Simulation summary

At the r2SCAN level, Sc2RhAl3 (space group R-3m) shows a bulk resistivity times mean free path along the axis where the product is largest of 14.1 ×10⁻¹⁶ Ω m².

According to r2SCAN, tetragonal Cu₃O₄S₄Y₄ (space group I4̄2m) has a bulk resistivity times mean free path along the axis where the product is largest of 152 ×10⁻¹⁶ Ω m².

According to r2SCAN+U, rhombohedral Ag₇CrF₁₂ (space group R3̄) has a bulk resistivity times mean free path along the axis where the product is largest of 115 ×10⁻¹⁶ Ω m² and a charge-current spin polarization P_j of 100 %.

At the r2SCAN level, hexagonal Mg₁₄NiZr (space group P6̄m2) shows a bulk resistivity times mean free path along the axis where the product is largest of 44.9 ×10⁻¹⁶ Ω m².

At the r2SCAN level, BaIr2PdGa4 (space group R-3m) shows a bulk resistivity times mean free path along the axis where the product is largest of 61.5 ×10⁻¹⁶ Ω m².

According to r2SCAN, tetragonal Ir₄Si₃VY₂ (space group P4̄m2) has a bulk resistivity times mean free path along the axis where the product is largest of 32.2 ×10⁻¹⁶ Ω m² and a charge-current spin polarization P_j of -21 %.

According to r2SCAN, rhombohedral Al₃Au₆La₂ (space group R3̄c) has a bulk resistivity times mean free path along the axis where the product is largest of 31.4 ×10⁻¹⁶ Ω m².

According to r2SCAN, tetragonal Pt₉RhSc₂ (space group P4/mmm) has a bulk resistivity times mean free path along the axis where the product is largest of 20.5 ×10⁻¹⁶ Ω m² and a charge-current spin polarization P_j of 7 %.

According to r2SCAN, La8Rh5Cu (space group I-4) has a bulk resistivity times mean free path along the axis where the product is largest of 96.7 ×10⁻¹⁶ Ω m².

According to r2SCAN+U, trigonal FeGaO₆Ru (space group P3̄1c) has a bulk resistivity times mean free path along the axis where the product is largest of 46.7 ×10⁻¹⁶ Ω m² and a charge-current spin polarization P_j of -100 %.

According to r2SCAN, orthorhombic BCoNi (space group Fdd2) has a bulk resistivity times mean free path along the axis where the product is largest of 18.9 ×10⁻¹⁶ Ω m² and a charge-current spin polarization P_j of 43 %.

According to r2SCAN, rhombohedral CuIr₃ (space group R3̄m) has a bulk resistivity times mean free path along the axis where the product is largest of 8.98 ×10⁻¹⁶ Ω m².

At the r2SCAN level, V6AuGa (space group C2/m) shows a bulk resistivity times mean free path along the axis where the product is largest of 22.5 ×10⁻¹⁶ Ω m² and a charge-current spin polarization P_j of 5 %.

According to r2SCAN, orthorhombic La₃Ni₂Sn₃ (space group Cmcm) has a bulk resistivity times mean free path along the axis where the product is largest of 49.7 ×10⁻¹⁶ Ω m².

At the r2SCAN level, orthorhombic CaS₆Y₄ (space group Cmcm) shows a bulk resistivity times mean free path along the axis where the product is largest of 385 ×10⁻¹⁶ Ω m².

At the r2SCAN level, alpha-protactinium shows a bulk resistivity times mean free path along the axis where the product is largest of 4.12 ×10⁻¹⁶ Ω m².

At the r2SCAN level, orthorhombic C₂NbTh (space group Pnma) shows a bulk resistivity times mean free path along the axis where the product is largest of 34.1 ×10⁻¹⁶ Ω m².

According to r2SCAN, tetragonal AuBa₄ (space group I4₁/amd) has a bulk resistivity times mean free path along the axis where the product is largest of 56.0 ×10⁻¹⁶ Ω m² and a charge-current spin polarization P_j of 9 %.

According to r2SCAN, tetragonal InPt₂Rh (space group I4/mmm) has a bulk resistivity times mean free path along the axis where the product is largest of 13.6 ×10⁻¹⁶ Ω m² and a charge-current spin polarization P_j of 42 %.

At the r2SCAN level, orthorhombic CuMg₃Si₂ (space group Pnma) shows a bulk resistivity times mean free path along the axis where the product is largest of 27.6 ×10⁻¹⁶ Ω m².

At the r2SCAN+U+rVV10 level, rhombohedral Br₈LiMn₃ (space group R3̄m) shows a bulk resistivity times mean free path along the axis where the product is largest of 75.5 ×10⁻¹⁶ Ω m² and a charge-current spin polarization P_j of 100 %.

According to r2SCAN, tetragonal Ga₂Pt₉Sb (space group P4/mmm) has a bulk resistivity times mean free path along the axis where the product is largest of 29.4 ×10⁻¹⁶ Ω m².

At the r2SCAN+rVV10 level, rhombohedral BiSb₂Te₄ (space group R3̄m) shows a bulk resistivity times mean free path along the axis where the product is largest of 28.8 ×10⁻¹⁶ Ω m².

At the r2SCAN level, Sc4NiPd2Ag (space group R-3m) shows a bulk resistivity times mean free path along the axis where the product is largest of 10.8 ×10⁻¹⁶ Ω m².

At the r2SCAN level, tetragonal CaIr₂Zn₉ (space group I4₁/amd) shows a bulk resistivity times mean free path along the axis where the product is largest of 20.8 ×10⁻¹⁶ Ω m².

At the r2SCAN level, tetragonal Cu₃La₂NiSb₄ (space group P4̄m2) shows a bulk resistivity times mean free path along the axis where the product is largest of 84.8 ×10⁻¹⁶ Ω m².

According to r2SCAN, orthorhombic MgNi₂P (space group Pnma) has a bulk resistivity times mean free path along the axis where the product is largest of 40.1 ×10⁻¹⁶ Ω m².

At the r2SCAN level, orthorhombic Au₆CaCu₆ (space group Immm) shows a bulk resistivity times mean free path along the axis where the product is largest of 14.4 ×10⁻¹⁶ Ω m².

At the r2SCAN+rVV10 level, monoclinic copper germanium telluride (space group Cc) shows a bulk resistivity times mean free path along the axis where the product is largest of 432 ×10⁻¹⁶ Ω m².

At the r2SCAN level, Ba2LaPt (space group P4/nmm) shows a bulk resistivity times mean free path along the axis where the product is largest of 337 ×10⁻¹⁶ Ω m² and a charge-current spin polarization P_j of 2 %.

According to r2SCAN, hexagonal NdRh₃Si₂ (space group P6/mmm) has a bulk resistivity times mean free path along the axis where the product is largest of 38.4 ×10⁻¹⁶ Ω m².

According to r2SCAN, hexagonal HfZr₈ (space group P6/mmm) has a bulk resistivity times mean free path along the axis where the product is largest of 14.9 ×10⁻¹⁶ Ω m².